DFT results

Task: estimate the r2SCAN-L result for tetragonal AlGaInAs3 (space group I4mm).
Answer: formation energy -0.1 eV per atom

Task: estimate the r2SCAN result for tetragonal GaNi4Ca2Ge3 (space group P-4m2).
Answer: formation energy -0.5 eV per atom

Q: What does r2SCAN give for triclinic Ti13Sc5MgN20 (space group P1)?
A: The formation energy is -1.9 eV per atom.

Task: estimate the r2SCAN+D4 result for orthorhombic Mg10Si3O18H4 (space group Pnn2).
Answer: formation energy -2.8 eV per atom
Experimentally, Mg10Si3O18H4 (superhydrous B, Pnnm) has a formation enthalpy of -9328 kJ/mol (298 K, drop-solution calorimetry).

Task: estimate the r2SCAN result for Y3TiAl2O9 (space group P-3m1).
Answer: formation energy -3.5 eV per atom

Q: What does r2SCAN give for rhombohedral IrMo3Zr2 (space group R-3m)?
A: The formation energy is -0.3 eV per atom.

Q: What does r2SCAN give for Sc2ZrGa (space group Pnma)?
A: The formation energy is -0.3 eV per atom.

Q: What does HSE06 give for SbSc3S4Te2 (space group Cm)?
A: The formation energy is -1.3 eV per atom.

Task: estimate the PBEsol result for Nb6WSi (space group Pm-3).
Answer: formation energy -0.2 eV per atom

Q: What does r2SCAN give for monoclinic Nb2Bi5O12 (space group C2/m)?
A: The formation energy is -1.8 eV per atom.

Q: What does r2SCAN give for orthorhombic Mg4Ca3Si4 (space group Immm)?
A: The formation energy is -0.4 eV per atom.

Task: estimate the r2SCAN result for monoclinic B37N35 (space group Cm).
Answer: formation energy -1.3 eV per atom